Simulation summary

| compound | symmetry | functional | net magnetic moment [μB/formula unit] |
|---|---|---|---|
| Mn$_2$Ni$_4$InGa | No. 123 | DFT (r2SCAN) | 9.45 |